PrCd3P3 [P63/mmc] by r2SCAN meta-GGA → ΔEf -0.6 eV per atom
F2 O7 Te2 V2 [P-1, no. 2] by r²SCAN+U+rVV10 → ΔEf -2.0 eV per atom